Calculated properties

crystal  symmetry  theory  remark  result
Fe₆Co₂Sn  R-3  r2SCAN  -  conventional cell volume (hexagonal axes) 336.7 Å³; number of atoms in the cell 27; volume per atom 12.47 Å³
Cu₂HgGeS₂Te₂  Fmm2  r2SCAN  -  conventional cell volume 773.9 Å³; number of formula units Z 4; volume per atom 24.19 Å³
Zr₂Mo₂C₃  C2/m  r2SCAN  -  conventional cell volume (Z = 2) 184.1 Å³
KSrTiTaN₄  P4/nmm  r2SCAN  -  conventional cell volume 250.9 Å³; number of formula units Z 2; volume per atom 15.68 Å³
Ca₃Mn₂O₅  Immm  PBE+U  -  conventional cell volume (20 atoms) 264.4 Å³; volume per atom 13.22 Å³
Ru3RhNiAl5  P4mm  HSE06  -  conventional cell volume 128.9 Å³; number of formula units Z 1
NbIr₂  Cmcm  SevenNet-0 (machine-learned potential)  doubtful: it relaxed to a cell whose proportions differ from the given one's by over 8%  conventional cell volume 187.9 Å³; number of atoms in the cell 12
antiperovskite La₃InC  -  OFR2  -  conventional cell volume (Z = 1) 140.2 Å³
NbReS₂Te₂  Pmn2₁  LDA  -  conventional cell volume (Z = 2) 249.8 Å³
Cu2CdO2  I41/amd  r2SCAN  -  conventional cell volume (Z = 4) 257.2 Å³
InGa₃N₃Sb  Pmm2  MACE-MPA-0 (machine-learned potential)  -  conventional cell volume 128.0 Å³; number of atoms in the cell 8
Ti3Te  Pm-3m  LDA  -  conventional cell volume 66.37 Å³; number of formula units Z 1
diamond (carbon)  -  PBE  -  conventional cell volume (8 atoms) 45.63 Å³; volume per atom 5.704 Å³
CrAs₂ (chromium diarsenide)  C2/m  OFR2  -  conventional cell volume 179.4 Å³; number of formula units Z 4
YIr₂GeP  I4mm  HSE06  -  conventional cell volume (Z = 2) 163.3 Å³
W2RuAl3  R-3m  SevenNet-0 (machine-learned potential)  -  conventional cell volume (hexagonal axes, Z = 3) 264.0 Å³
β-cobalt aluminide  -  WC  -  conventional cell volume (Z = 1) 22.73 Å³; volume per atom 11.36 Å³
Sn₃TeSe₈  R-3m  rVV10  -  conventional cell volume (hexagonal axes) 1001 Å³; number of atoms in the cell 36
LiCaBN₂  I-4m2  PET-MAD-S 1.6 (machine-learned potential)  -  conventional cell volume 162.0 Å³; number of atoms in the cell 10
TiPd₃Si₃  Cmcm  r2SCAN  -  conventional cell volume (28 atoms) 405.2 Å³
Cd₃HgZn₂Se₆  Cm  PET-OMat-S (machine-learned potential)  -  conventional cell volume (24 atoms) 667.1 Å³
CdSn3O4  P4mm  rev-vdW-DF2  -  conventional cell volume 283.2 Å³; number of formula units Z 2
BeHg2Se2Te  P3m1  r2SCAN  -  conventional cell volume (Z = 1) 162.7 Å³
Ta₂NiTe₂  C2/m  r²SCAN+rVV10  -  conventional cell volume 936.4 Å³; number of formula units Z 8
AlBiV2O8  P-1  r2SCAN  -  conventional cell volume (Z = 2) 273.3 Å³; volume per atom 11.39 Å³
ordered Ta₀.₅Nb₀.₅P  Imm2  rev-vdW-DF2  -  conventional cell volume (8 atoms) 127.5 Å³
Li₃InGa  R3m  PBE  -  conventional cell volume (hexagonal axes) 259.8 Å³; number of formula units Z 3
AcPd₂As₂  I4/mmm  r2SCAN  -  conventional cell volume (Z = 2) 205.4 Å³
KLi₄Sb₄  Immm  PBEsol  -  conventional cell volume (18 atoms) 411.7 Å³
ordered Cd₀.₃Hg₀.₅Zn₀.₂Te  P1  Stillinger-Weber (force field)  -  conventional cell volume (20 atoms) 652.8 Å³
ordered CuGa₀.₂₅Al₀.₇₅S₂O₈  C2/m  r²SCANh  -  conventional cell volume 1200 Å³; number of atoms in the cell 96
Sc₇Sb₂Te₂  Imm2  r2SCAN  -  conventional cell volume 525.8 Å³; number of atoms in the cell 22